Simulation summary

Q: What does HSE06+D3(BJ) give for AuSH [P-1, triclinic]?
A: The unit cell volume is 108.1 Å³ and the number of atoms in the cell is 6.